Simulation summary

| formula | symmetry | system | method | remark | metastable (2+/+) CTL above the VBM [eV] | metastable (2+/+) CTL below the CBM [eV] |
|---|---|---|---|---|---|---|
| HfO2 | Pca21 | Zr on Hf's site next to interstitial O | HSE06 hybrid DFT | the host may rearrange around Zr_Hf–O_i(+2) | 1.01 | 5.08 |